With r2SCAN, we obtain for La$_4$Fe$_2$Sn$_5$ intermetallic [P$\bar{1}$, triclinic] a field gradient Vzz (Fe) of -4.10 ×10²¹ V/m² and a field gradient's asymmetry (Fe) of 0.44.
Calculations on CaZnInBr5 [C2/c] with r2SCAN+rVV10 yield a field gradient Vzz (Ca) of -2.32 ×10²¹ V/m², a field gradient's asymmetry (Ca) of 0.12, a quadrupole coupling size (Ca) of 2.28 MHz, a highest NQR line (Ca) of 0.489 MHz, a field gradient Vzz (Zn) of -1.29 ×10²¹ V/m² and a field gradient's asymmetry (Zn) of 0.24.